According to r2SCAN, Ag$_{3}$Sn with 4/18 substitution of Ag atoms by Cu and 2/6 substitution of Sn atoms by Bi (remark: it fails the test of stability) has a volume change on formation from the elements of -5.97 %, a formation energy (E$_{form}$) of 0.0600 eV/atom and a formation energy relative to competing phases of 0.078 eV/atom.
At the r²SCAN+rVV10, harmonic level, Lu2ZnSe4 in P63mc shows an upper bound over lower bound of the lowest forbidden phonon frequency range (DFT-r2SCAN, 1 if there is none) of 1.04, a zero-point energy E$_{ZP}$ from r2SCAN phonons of 24.7 meV per atom and a DFT (r2SCAN) vibrational entropy at T = 298 K of 275.8 J/(mol K).
Measurements on Li2O2 (P63/mmc) find a heat capacity of 70.6 J/(mol K) (298 K). At the r2SCAN level, orthorhombic lithium peroxide (Li2O2) in Pnma shows a C$_{V}$,m at 50 K of 3.6 J/(mol K), a C$_{V}$,m at 100 K of 20.8 J/(mol K), a C$_{V}$,m at 200 K of 55.2 J/(mol K), a C$_{V}$,m at 298 K of 73.2 J/(mol K), a C$_{V}$,m at 600 K of 91.6 J/(mol K) and a C$_{V}$,m at 1000 K of 96.4 J/(mol K).
According to r2SCAN, GSO (gadolinium oxyorthosilicate) (Gd2SiO5) has a C$_{V}$,m at 50 K of 27.2 J/(mol K), a C$_{V}$,m at 100 K of 66.4 J/(mol K), a C$_{V}$,m at 200 K of 118.4 J/(mol K), a C$_{V}$,m at 298 K of 146.4 J/(mol K), a C$_{V}$,m at 600 K of 180.8 J/(mol K) and a C$_{V}$,m at 1000 K of 192.0 J/(mol K).
At the r2SCAN level, hexagonal SnPt$_{2}$Tm in P6$_{3}$/mmc (remark: 4f levels left out) shows an energy above the convex hull of 0.0 meV per atom, a N(E$_{F}$) of 0.41 per eV per atom, a bare Sommerfeld coefficient of 3.92 mJ/(mol K²), a volumetric mass density of 14.32 g/cc and a SOC-corrected formation energy of -1.082 eV per atom.
At the PBEsol+DMFT level, beta-GaCo (+2% [001] uniaxial strain) shows an electronic specific-heat coefficient γ of 4.818 mJ/(mol K²).
According to r²SCAN+U, W3O8 in Pbam has a phonon contribution to the entropy (T = 50 K) of 12 J/(mol K), a phonon contribution to the entropy (T = 100 K) of 46 J/(mol K), a phonon contribution to the entropy (T = 200 K) of 126 J/(mol K), a phonon contribution to the entropy (T = 298 K) of 199 J/(mol K), a phonon contribution to the entropy (T = 600 K) of 360 J/(mol K) and a phonon contribution to the entropy (T = 1000 K) of 493 J/(mol K).
According to r2SCAN, monoclinic Pt$_{3}$RhB$_{2}$ in C2/m has an energy above the convex hull of 31 meV per atom, a cohesive energy of the solid of 6.11 eV per atom, a N(E$_{F}$) of 0.35 per eV per atom, a bare Sommerfeld coefficient of 4.86 mJ/(mol K²), a volumetric mass density of 15.4 g/cc and a SOC-corrected formation energy of -0.272 eV per atom.
At the r2SCAN level, L21 GaVNi$_{2}$ shows a phonon contribution to the entropy (T = 50 K) of 14.8 J/(mol K), a phonon contribution to the entropy (T = 100 K) of 46.0 J/(mol K), a phonon contribution to the entropy (T = 200 K) of 99.2 J/(mol K), a phonon contribution to the entropy (T = 298 K) of 135.6 J/(mol K), a phonon contribution to the entropy (T = 600 K) of 202.8 J/(mol K) and a phonon contribution to the entropy (T = 1000 K) of 253.2 J/(mol K).
At the PET-OMAD-S (machine-learned potential) level, cubic Al$_{2}$Pd in Fm$\bar{3}$m shows a mean linear thermal expansivity at 300 K of 6.377 ppm/K, an average Grüneisen parameter at 300 K of 1.052, a C$_{p}$ at 300 K of 68.55 J/(mol K) and an entropy at 298.15 K of 83.13 J/(mol K).
According to r2SCAN, monoclinic Sn$_{7}$Al$_{2}$Sr$_{5}$ in C2/m has an energy above the convex hull of 37 meV per atom, a cohesive energy of the solid of 3.35 eV per atom, a N(E$_{F}$) of 0.32 per eV per atom, a bare Sommerfeld coefficient of 10.4 mJ/(mol K²), a volumetric mass density of 5.01 g/cc and a SOC-corrected formation energy of -0.564 eV per atom.
According to PBEsol+DMFT, ZrTaNb₂Ge₂ in P4mm has an electronic specific-heat coefficient γ of 6.750 mJ/(mol K²).
According to PBEsol+DMFT, a film, in (100) orientation, of FeCaC (film thickness ~12 Å, plane indexed on the ordered lattice, Sr replacing the outermost Ca atoms) has an electronic specific-heat coefficient γ of 3.669 mJ/(mol K²).
According to r2SCAN, tetragonal Zn$_{3}$Ag$_{2}$Hf in P4/mmm has an energy above the convex hull of 61 meV per atom, a cohesive energy of the solid of 2.85 eV per atom, a N(E$_{F}$) of 0.37 per eV per atom, a bare Sommerfeld coefficient of 5.22 mJ/(mol K²), a volumetric mass density of 10.06 g/cc and a SOC-corrected formation energy of -0.101 eV per atom.
According to r2SCAN, tetragonal Zn$_{2}$Rh$_{2}$Y in P4/mbm has an energy above the convex hull of 61 meV per atom, a cohesive energy of the solid of 4.16 eV per atom, a N(E$_{F}$) of 0.24 per eV per atom, a bare Sommerfeld coefficient of 2.85 mJ/(mol K²) and a volumetric mass density of 8.85 g/cc.
At the r2SCAN level, trigonal manganese(II) hexacyanoruthenate(II) (Mn2Ru(CN)6) in P$\bar{3}$1m shows a phonon contribution to the entropy (T = 50 K) of 20 J/(mol K), a phonon contribution to the entropy (T = 100 K) of 72 J/(mol K), a phonon contribution to the entropy (T = 200 K) of 186 J/(mol K), a phonon contribution to the entropy (T = 298 K) of 280 J/(mol K), a phonon contribution to the entropy (T = 600 K) of 483 J/(mol K) and a phonon contribution to the entropy (T = 1000 K) of 651 J/(mol K).
According to r2SCAN, Ni4Ga3Ge in R3 has an energy above the convex hull of 12 meV per atom, a cohesive energy of the solid of 4.23 eV per atom, a N(E$_{F}$) of 0.24 per eV per atom, a bare Sommerfeld coefficient of 4.56 mJ/(mol K²) and a volumetric mass density of 8.73 g/cc.
According to PBEsol+DMFT, rhombohedral Pt$_{3}$Co$_{3}$Ti$_{2}$ in R$\bar{3}$m has an electronic specific-heat coefficient γ of 27.056 mJ/(mol K²).
At the r2SCAN level, orthorhombic RuY$_{3}$Sr in Pmma shows an energy above the convex hull of 47 meV per atom, a cohesive energy of the solid of 4.28 eV per atom, a N(E$_{F}$) of 0.76 per eV per atom, a bare Sommerfeld coefficient of 8.95 mJ/(mol K²) and a volumetric mass density of 4.62 g/cc.
According to r2SCAN, monoclinic Cu$_{4}$Pd$_{3}$Zr$_{2}$ in C2/m has an energy above the convex hull of 102 meV per atom, a cohesive energy of the solid of 4.75 eV per atom, a N(E$_{F}$) of 0.38 per eV per atom, a bare Sommerfeld coefficient of 8.10 mJ/(mol K²) and a volumetric mass density of 9.39 g/cc.
According to PBEsol+DMFT, tetragonal NiIrSb in P4/nmm has an electronic specific-heat coefficient γ of 1.029 mJ/(mol K²).
At the r2SCAN level, Cu2CdSiS4 in Pmn21 shows a C$_{V}$,m at 50 K of 52.8 J/(mol K), a C$_{V}$,m at 100 K of 102.4 J/(mol K), a C$_{V}$,m at 200 K of 156.0 J/(mol K), a C$_{V}$,m at 298 K of 176.0 J/(mol K), a C$_{V}$,m at 600 K of 192.8 J/(mol K) and a C$_{V}$,m at 1000 K of 196.8 J/(mol K).
At the r2SCAN level, orthorhombic Sc$_{4}$SiS$_{2}$ in Cmcm shows an energy above the convex hull of 35 meV per atom, a cohesive energy of the solid of 5.30 eV per atom, a N(E$_{F}$) of 0.66 per eV per atom, a bare Sommerfeld coefficient of 10.92 mJ/(mol K²) and a volumetric mass density of 3.35 g/cc.
At the r2SCAN level, rhombohedral Ir$_{3}$CaGe$_{7}$ in R$\bar{3}$c shows an energy above the convex hull of 0.0 meV per atom, a cohesive energy of the solid of 5.02 eV per atom, a N(E$_{F}$) of 0.26 per eV per atom, a bare Sommerfeld coefficient of 6.8 mJ/(mol K²), a volumetric mass density of 10.05 g/cc and a SOC-corrected formation energy of -0.414 eV per atom.
According to PBEsol, cubic GaFe$_{2}$V in Fm$\bar{3}$m has a minimum optical phonon frequency ω$_{min}$ at the Γ point (imaginary modes negative) of 217.2 cm^-1, a mean linear thermal expansivity at 300 K of 8.146 ppm/K, an average Grüneisen parameter at 300 K of 1.827, a C$_{p}$ at 300 K of 91.08 J/(mol K) and an entropy at 298.15 K of 96.72 J/(mol K).
According to r2SCAN, monoclinic Nb$_{4}$Ag$_{2}$O$_{11}$ in Cc has a C$_{V}$,m at 50 K of 75 J/(mol K), a C$_{V}$,m at 100 K of 158 J/(mol K), a C$_{V}$,m at 200 K of 270 J/(mol K), a C$_{V}$,m at 298 K of 332 J/(mol K), a C$_{V}$,m at 600 K of 394 J/(mol K) and a C$_{V}$,m at 1000 K of 413 J/(mol K).
At the r2SCAN level, TaNb2Rh3 in P4/mmm shows an energy above the convex hull of 29 meV per atom, a cohesive energy of the solid of 6.66 eV per atom, a N(E$_{F}$) of 0.76 per eV per atom, a bare Sommerfeld coefficient of 10.74 mJ/(mol K²), a volumetric mass density of 11.96 g/cc and a SOC-corrected formation energy of -0.471 eV per atom.
At the PBEsol+DMFT level, tetragonal NiPdCaP$_{2}$ in I$\bar{4}$m2 shows an electronic specific-heat coefficient γ of 5.855 mJ/(mol K²).
According to r²SCAN+rVV10, monoclinic Ni$_{2}$TaTeSe$_{2}$ in P2$_{1}$/m has an energy above the convex hull of 20 meV per atom, a cohesive energy of the solid of 4.88 eV per atom, a N(E$_{F}$) of 0.43 per eV per atom, a bare Sommerfeld coefficient of 6.12 mJ/(mol K²), a volumetric mass density of 7.68 g/cc and a SOC-corrected formation energy of -0.536 eV per atom.
At the r2SCAN level, monoclinic InSr$_{6}$Ba$_{2}$ in Pm shows an energy above the convex hull of 45 meV per atom, a cohesive energy of the solid of 2.03 eV per atom, a N(E$_{F}$) of 0.53 per eV per atom, a bare Sommerfeld coefficient of 11.25 mJ/(mol K²) and a volumetric mass density of 3.06 g/cc.
According to PBEsol+DMFT, orthorhombic In$_{2}$ZnNi$_{6}$Sc$_{3}$ in Immm has an electronic specific-heat coefficient γ of 22.08 mJ/(mol K²).
At the r²SCAN+U level, rhombohedral Ti$_{2}$MnZnO$_{6}$ in R3 shows a C$_{V}$,m at 50 K of 21 J/(mol K), a C$_{V}$,m at 100 K of 71 J/(mol K), a C$_{V}$,m at 200 K of 150 J/(mol K), a C$_{V}$,m at 298 K of 191 J/(mol K), a C$_{V}$,m at 600 K of 232 J/(mol K) and a C$_{V}$,m at 1000 K of 243 J/(mol K).